Calculated properties

monoclinic SrPb3Dy2Ta2O12 in P21 / r²SCAN / volume of the unit cell (40 atoms): 580.0 Å³
trigonal caesium hexafluorotitanate (Cs2TiF6) in P-3m1 / GGA-PBE / volume of the unit cell: 178.7 Å³ / number of atoms in the cell: 9 / volume per atom: 19.86 Å³
CrCl2 in Immm / r²SCAN+rVV10 / volume of the unit cell (6 atoms): 145.4 Å³
orthorhombic ZrPCl in Pmmn / r²SCAN+rVV10 / volume of the unit cell (6 atoms): 142.6 Å³ / volume per atom: 23.77 Å³
rhombohedral RbAcTe2 in R-3m / HSE / volume of the unit cell (hexagonal axes): 527.0 Å³ / number of atoms in the cell: 12
SrScHf2N4 in Imma / r²SCAN / volume of the unit cell: 411.5 Å³ / number of atoms in the cell: 32
cubic Ti6MoSn in Pm-3 / MS1 / volume of the unit cell: 138.0 Å³ / number of atoms in the cell: 8
rhombohedral WHf4C5 in R-3m / r²SCAN / volume of the unit cell (hexagonal axes): 357.9 Å³ / number of atoms in the cell: 30
Nb3CoIr2Al6 in Cmmm / OFR2 / volume of the unit cell (24 atoms): 348.9 Å³
GaAl3N4 in Pm / r²SCAN / volume of the unit cell (8 atoms): 85.18 Å³
fresnoite-type Ba2VSi2O8 / r²SCAN / volume of the unit cell: 378.0 Å³ / number of atoms in the cell: 26
monoclinic K4NaLiB2P4 in Cm / GGA-PBEsol / volume of the unit cell: 601.8 Å³ / number of formula units Z: 2